Computed values

[r²SCAN] Au4Ca4Sr3 (Immm, #71): C11 = 46.3 GPa, C12 = 30.1 GPa, C13 = 31.7 GPa, C22 = 50.7 GPa, C23 = 24.1 GPa, C33 = 50.7 GPa
[r²SCAN] CdP2 (I4122), self-trapped electron (remark: no self-trapped carrier was found): self-trapping energy E_ST = 0.00 eV
[r²SCAN] Au2IrSc4 (R-3m, #166): density of electronic states at ε_F = 0.81 per eV per atom
[HSE06] tetraindium triselenide (In4Se3) (Pnnm, #58): cell volume per atom = 29 A^3/atom
[r²SCAN shifted to the HSE06 gap] Hf2CrK2S6 (C2/m, #12): calculated blueshift of the absorption onset from the bandgap = 0.11 eV, threshold energy for direct absorption of 10 per micrometer = 1.73 eV, ideal PCE at 0.5 μm absorber thickness (direct transitions only) = 26.3 %
[r²SCAN] MoTa2CN2 (Amm2, #38): net spin moment = 0.0 Bohr magnetons per atom
[r²SCAN+rVV10 with HSE06 band edges] I-43d Bi4Si3O12(110) on P4/nmm CaHI(001): valence band offset ΔE_v (positive if lower in the substrate) = -1.39 eV
[r²SCAN+rVV10 with HSE06 band edges] W7MoSe16 (P-6m2), Fe on W's site, site 3k at 0.83 0.17 0.5: number of unpaired electrons (q = +1) = 1, number of unpaired electrons (q = 0) = 2, number of unpaired electrons (q = -1) = 3, number of unpaired electrons (q = -2) = 4
[r²SCAN] Zr3HfGe2 (Fmm2, #42): L* = 75, CIE 1976 a* coordinate = 1, b* (CIELAB color) = 1, chroma in the CIE L*a*b* colour space = 2
[r²SCAN] Sr2AuO2Cl (R-3m): wavenumber of the lowest-lying optical phonon at the Brillouin zone centre (negative if imaginary) = 54.68 cm^-1, directionally averaged lattice thermal conductivity κ_L at 300 K = 3.554 W/mK, κ_lat ⊥ c at 300 K = 3.978 W/mK, κ_L along the c axis at 300 K = 2.705 W/mK, directionally averaged lattice thermal conductivity at 300 K without isotope scattering = 3.585 W/mK
[PET-OMat-S (machine-learned potential)] rhombohedral Lu6MoO12 (R-3): modulus of rigidity (Hill average) = 70.82 GPa, Hill-averaged Young's modulus = 184.0 GPa, second-order elastic constant C11 = 239.3 GPa, second-order elastic constant C12 = 119.3 GPa, second-order elastic constant C13 = 94.71 GPa, second-order elastic constant C33 = 278.2 GPa
[r²SCAN] RuPuB2 (Pnma, #62): C11 = 312 GPa, C12 = 91.6 GPa, C13 = 148 GPa, C22 = 386 GPa, C23 = 119 GPa, C33 = 346 GPa
[r²SCAN with HSE06's shift] amorphous In79Sn15Zn6 oxide (remark: a learned potential made the glass): index of refraction (n) for 633 nm light = 2.170
[r²SCAN] CaYCu2Ga4 (Amm2): bulk elastic modulus = 81 GPa
[r²SCAN+rVV10] amorphous In–As–Se (15 at.% In, 45 at.% As and 40 at.% Se) (remark: a learned potential made the glass; its conductivities tend to be high): glass-limit thermal conductivity at 300 K from Cahill's formula = 0.31 W/mK, Cahill–Pohl κ_min in the high-temperature limit = 0.32 W/mK, speed of sound (longitudinal) = 2.54 km s⁻¹, transverse speed of sound = 1.35 km s⁻¹
[r²SCAN] In2Sc6ON (Fm-3m, #225): bulk elastic modulus = 108 GPa